Calculated properties

1. melt-quenched amorphous 44.9Al₂O₃–34.8ZrO₂–20.3MgO (mol%): r²SCAN+rVV10 (remark: a learned potential made the glass) phonon contribution to the entropy at room temperature 1.80 k_B per atom, zero-point energy (ZPE) 83.0 meV atom⁻¹
2. melt-quenched amorphous P₂₈.₅₇O₇₁.₄₃: r²SCAN+rVV10 (remark: a learned potential made the glass) phonon contribution to the entropy at room temperature 1.88 k_B per atom, zero-point energy (ZPE) 105 meV atom⁻¹
3. melt-quenched amorphous 60.6ZrO₂–21.2Nb₂O₅–18.2TiO₂ (mol%): r²SCAN+rVV10 (remark: a learned potential made the glass) phonon contribution to the entropy at room temperature 2.21 k_B per atom, zero-point energy (ZPE) 70.9 meV atom⁻¹
4. melt-quenched amorphous La₀.₆₂Hf₀.₃₈O₁.₄₄₉N₀.₁₆₁: r²SCAN+rVV10 (remark: a learned potential made the glass) phonon contribution to the entropy at room temperature 2.96 k_B per atom, zero-point energy (ZPE) 55.2 meV atom⁻¹
5. amorphous Sb19S81: r²SCAN+rVV10 (remark: a learned potential made the glass) phonon contribution to the entropy at room temperature 4.17 k_B per atom, zero-point energy (ZPE) 38.0 meV atom⁻¹
6. melt-quenched amorphous 81SnO₂–16.4GeO₂–2.6Ga₂O₃ (mol%): r²SCAN+rVV10 (remark: a learned potential made the glass) phonon contribution to the entropy at room temperature 2.32 k_B per atom, zero-point energy (ZPE) 70.7 meV atom⁻¹
7. amorphous Ti58Mo24Si12W6: DFT-r2SCAN (remark: a learned potential made the glass) phonon contribution to the entropy at room temperature 3.64 k_B per atom, zero-point energy (ZPE) 36.9 meV atom⁻¹
8. melt-quenched amorphous 69.9HfO₂–20.8MgO–5.5Nb₂O₅–3.8Al₂O₃ (mol%): r²SCAN+rVV10 (remark: a learned potential made the glass) phonon contribution to the entropy at room temperature 2.32 k_B per atom, zero-point energy (ZPE) 70.2 meV atom⁻¹
9. melt-quenched amorphous Ge₁₉Te₄₇S₃₄: r²SCAN+rVV10 (remark: a learned potential made the glass) phonon contribution to the entropy at room temperature 4.90 k_B per atom, zero-point energy (ZPE) 29.8 meV atom⁻¹
10. melt-quenched amorphous W₅₆N₃₄B₁₀: DFT-r2SCAN (remark: a learned potential made the glass) phonon contribution to the entropy at room temperature 2.91 k_B per atom, zero-point energy (ZPE) 60.7 meV atom⁻¹
11. a-Co₅₂Fe₃₆B₁₂: DFT-r2SCAN (remark: a learned potential made the glass) phonon contribution to the entropy at room temperature 3.26 k_B per atom, zero-point energy (ZPE) 43.2 meV atom⁻¹
12. melt-quenched amorphous 88.3SnO₂–7.3Ga₂O₃–4.5In₂O₃ (mol%): r²SCAN+rVV10 (remark: a learned potential made the glass) phonon contribution to the entropy at room temperature 2.36 k_B per atom, zero-point energy (ZPE) 68.8 meV atom⁻¹
13. melt-quenched amorphous Zr₀.₆₄Al₀.₁₇Sr₀.₁₄La₀.₀₅O₀.₉₁₂N₀.₅₅₉: r²SCAN+rVV10 (remark: a learned potential made the glass) phonon contribution to the entropy at room temperature 2.35 k_B per atom, zero-point energy (ZPE) 68.6 meV atom⁻¹
14. melt-quenched amorphous 80SnO₂–14.7ZnO–5.3In₂O₃ (mol%): r²SCAN+rVV10 (remark: a learned potential made the glass) phonon contribution to the entropy at room temperature 2.42 k_B per atom, zero-point energy (ZPE) 67.0 meV atom⁻¹
15. melt-quenched amorphous Si₀.₈₆B₀.₁₄O₀.₂₉₁N₁.₀₉₃: r²SCAN+rVV10 (remark: a learned potential made the glass) phonon contribution to the entropy at room temperature 1.21 k_B per atom, zero-point energy (ZPE) 114 meV atom⁻¹
16. amorphous Fe61B31Zr8: DFT-r2SCAN (remark: a learned potential made the glass) phonon contribution to the entropy at room temperature 2.77 k_B per atom, zero-point energy (ZPE) 54.7 meV atom⁻¹
17. melt-quenched amorphous 52.7Ta₂O₅–47.3ZrO₂ (mol%): r²SCAN+rVV10 (remark: a learned potential made the glass) phonon contribution to the entropy at room temperature 2.39 k_B per atom, zero-point energy (ZPE) 71.0 meV atom⁻¹
18. amorphous Hf52Al32Zr16 oxide: r²SCAN+rVV10 (remark: a learned potential made the glass) phonon contribution to the entropy at room temperature 2.16 k_B per atom, zero-point energy (ZPE) 74.3 meV atom⁻¹
19. melt-quenched amorphous Al₀.₅Si₀.₅O₀.₉₁₂N₀.₅₅₉: r²SCAN+rVV10 (remark: a learned potential made the glass) phonon contribution to the entropy at room temperature 1.47 k_B per atom, zero-point energy (ZPE) 101 meV atom⁻¹
20. melt-quenched amorphous 67.1SiO₂–9.2P₂O₅–17.3TiO₂–6.4B₂O₃ (mol%): r²SCAN+rVV10 (remark: a learned potential made the glass; the cells have voids) phonon contribution to the entropy at room temperature 1.78 k_B per atom, zero-point energy (ZPE) 104 meV atom⁻¹
21. amorphous Al60Zr40 oxide: r²SCAN+rVV10 (remark: a learned potential made the glass) phonon contribution to the entropy at room temperature 1.86 k_B per atom, zero-point energy (ZPE) 81.1 meV atom⁻¹
22. a-Fe₈₉Hf₁₁: DFT-r2SCAN (remark: a learned potential made the glass; some cells are partly ordered) phonon contribution to the entropy at room temperature 3.72 k_B per atom, zero-point energy (ZPE) 35.1 meV atom⁻¹
23. melt-quenched amorphous 59.1SnO₂–13.6Ga₂O₃–27.3ZnO (mol%): r²SCAN+rVV10 (remark: a learned potential made the glass) phonon contribution to the entropy at room temperature 2.43 k_B per atom, zero-point energy (ZPE) 67.3 meV atom⁻¹
24. melt-quenched amorphous Si₀.₆₆Ca₀.₃₄O₁.₀₈₇N₀.₃₈₂: r²SCAN+rVV10 (remark: a learned potential made the glass) phonon contribution to the entropy at room temperature 1.84 k_B per atom, zero-point energy (ZPE) 93.2 meV atom⁻¹